Computed values

crystal; space group; system; theory; result
Sr2GaTaO6; No. 87; Ga_Ta; r2SCAN with HSE06 band edges; "zero-phonon line energy E_ZPL for capture of an electron by the defect with charge -1 4.44 eV; reorganisation energy λ for electron capture by a centre of charge -1 1.01 eV; mean phonon energy Eph for capture of an electron by the -1 charge state 53 meV; Huang–Rhys factor S (lower bound, electron capture, q = -1) 19.2; configuration-coordinate crossing-point barrier for electron capture by the -1 charge state 2.89 eV; emission peak energy for radiative electron capture in charge state -1 3.43 eV"
AgMgF3; No. 62; -; r2SCAN meta-GGA; "energy above the convex hull 0.0 meV per atom; atomization energy per atom 4.22 eV/atom; ρ_calc 5.28 g/cm3"
orthorhombic Y2W3O12; -; Co_i; the study of a defect (r2SCAN, against HSE06's band edges); "defect formation enthalpy at mid-gap EF under the growth conditions most favourable to the defect 1.11 eV; ΔEf of the interstitial (EF at mid-gap, μ of the pure element) 0.93 eV"
Ag3Ga5; No. 44; -; r2SCAN meta-GGA; "width of the energy range where the principal components of Re ε differ in sign 0.00 eV; average interband contribution to Im(ε) in the 800–2500 nm range 79"
CsAsSTe; No. 160; -; DFT-LDA; conduction-band effective mass 0.14 m₀
AlB2-type YB2; P6/mmm; Y 3d5/2 core level; HSE06 hybrid DFT; EB referred to the Fermi level 153.46 eV
La3Au3Si2; Cmcm; -; r2SCAN meta-GGA; volume 25 A^3/atom
Sr2PdZn3Sn4; No. 115; -; r2SCAN meta-GGA; "strontium 4d density of states at the Fermi energy per eV per strontium atom 0.35; palladium 4d density of states at the Fermi energy per eV per palladium atom 0.31; zinc 3d density of states at the Fermi energy per eV per zinc atom 0.011; tin 5s density of states at the Fermi energy per eV per tin atom 0.052; tin 5p density of states at the Fermi energy per eV per tin atom 0.46"
ordered In0.75Al0.25N; No. 8; -; r2SCAN meta-GGA; "density-of-states mass of conduction electrons 0.11 m₀; Nc at 300 K 9e+17 cm⁻³; energy of the next conduction band above the lowest one 3.01 eV; hole effective mass 0.94 m₀; hole DOS effective mass 1.4 m₀; effective valence band density of states (300 K) 4e+19 cm⁻³"
C12H12CdN12; No. 2; -; r2SCAN+rVV10; bulk modulus B 17 GPa
Ti2WGe2; No. 127; V_Ti^×, 30 atoms per supercell; GGA-PBEsol; D(E) averaged from about 0.4 eV below to about 0.4 eV above EF 0.486 states/eV per atom
TiGa3; No. 139; -; r2SCAN meta-GGA; "L* 80; CIELAB a* (+ red, − green) -1; b* (CIELAB color) -1; C* value in CIELAB color space 2"